Calculated properties

* intermetallic IrCo7 in Fm-3m, cubic: DFT-HSE06 net moment per formula unit 15.41 μB
* AgMnIn4S8 (silver manganese indium sulfide) in R3m, rhombohedral: DFT-r2SCAN magnetic moment per formula unit 4.00 μB